Calculated properties

Compound; Symmetry; Method; Remark; Result
Mn₃NiN; #221; RPBE; other calculations of this phase find no net moment; magnetic moment 9.50 μB/formula unit
PdPtF₆; #148; r2SCAN meta-GGA; -; total magnetic moment 2.0 μB/formula unit
BPO₄; #20; DFT (PBE); -; total magnetic moment 0.00 μB per formula unit
Sr₂(CN₂)F₂; #164; r2SCAN+rVV10; -; magnetic moment 0.00 μB per formula unit
RaPa₂O₆; #164; r2SCAN meta-GGA; -; net magnetic moment per formula unit 0.00 μB
PtVSbS6; P2/m; HSE06+D3; -; magnetic moment 0.00 μB/formula unit
Li₃AlS₂; #156; r2SCAN meta-GGA; -; magnetic moment per formula unit 0.00 μB
Sr₃MgFe₂O₆; #123; DFT (PBEsol); another spin order may be lower; net moment 6.42 μB per formula unit
SnIrTe; #14; r2SCAN+rVV10; -; magnetic moment per formula unit 0.00 μB
Ba₂CuPdO₄; #47; r2SCAN meta-GGA; -; magnetic moment per formula unit 0.00 μB
FeCo₃; #221; DFT (PBE); -; magnetic moment 7.46 μB/formula unit
Ti4CNS2; P-3m1; r2SCAN meta-GGA; -; net moment 0.00 μB/formula unit